LSO (space group C2/c, No. 15) was studied in HSE06, where its unit-cell volume equals 356.6 Å³ and its number of formula units Z equals 4.
Within PET-OMat-S (machine-learned potential), alpha-sodium aluminate (space group R-3m, No. 166) is found to have a unit-cell volume (hexagonal axes) of 117.2 Å³, a number of atoms in the cell of 12 and a volume per atom of 9.764 Å³.
Within HSE06, TiPd3Au2 (space group Cmmm) is found to have a unit-cell volume (Z = 2) of 188.0 Å³ and a volume per atom of 15.67 Å³.
Ir$_{6}$Ga$_{2}$B (space group I4/m, No. 87) was studied in r2SCAN+rVV10, where its unit-cell volume (Z = 2) equals 243.4 Å³.
Within r2SCAN+rVV10, Ag$_{2}$GeTe$_{3}$ (space group Cc, No. 9) is found to have a unit-cell volume of 690.2 Å³ and a number of atoms in the cell of 24.
Within PBEsol, InGa$_{2}$Al$_{3}$As$_{4}$Sb$_{2}$ (space group Cm, No. 8) is found to have a unit-cell volume (24 atoms) of 613.6 Å³.
Ag$_{2}$CuAlTe$_{4}$ (space group I-4, No. 82) was studied in PBEsol, where its unit-cell volume equals 453.7 Å³ and its number of atoms in the cell equals 16.
Si (space group Ia-3) was studied in PET-MAD-S 1.6 (machine-learned potential), where its unit-cell volume equals 293.7 Å³ and its number of atoms in the cell equals 16.
Within PBEsol, Ca$_{2}$Cr$_{2}$O$_{5}$ (space group P4/mmm, No. 123) (remark: not the ground state) is found to have a unit-cell volume of 102.7 Å³ and a number of atoms in the cell of 9.
Within MACE-MPA-0 (machine-learned potential), SrGa$_{2}$PtO$_{6}$ (space group R-3, No. 148) is found to have a unit-cell volume (hexagonal axes) of 419.0 Å³, a number of formula units Z of 3 and a volume per atom of 13.97 Å³.
Within r2SCAN, indium oxyhydroxide (space group Pmn2$_{1}$, No. 31) is found to have a unit-cell volume (8 atoms) of 80.32 Å³ and a volume per atom of 10.04 Å³.
WGe (space group P4/nmm, No. 129) was studied in r2SCAN, where its unit-cell volume equals 60.84 Å³, its number of atoms in the cell equals 4 and its volume per atom equals 15.21 Å³.
In$_{3}$Pt$_{2}$ (space group C2/m, No. 12) was studied in r2SCAN, where its unit-cell volume equals 201.2 Å³ and its number of formula units Z equals 2.
Within PBEsol, Sr$_{2}$AuSb (space group P4/mmm, No. 123) is found to have a unit-cell volume (4 atoms) of 116.9 Å³ and a volume per atom of 29.21 Å³.
Within PBEsol, FeCo$_{2}$In$_{2}$Ga$_{2}$ (space group Fmmm, No. 69) (remark: doubtful) is found to have a unit-cell volume of 413.7 Å³ and a number of formula units Z of 4.
ZnGa$_{5}$ (space group Cmmm, No. 65) was studied in SevenNet-0 (machine-learned potential) (remark: doubtful: it relaxed to a cell whose proportions differ from the given one's by over 8%), where its unit-cell volume equals 220.5 Å³ and its number of formula units Z equals 2.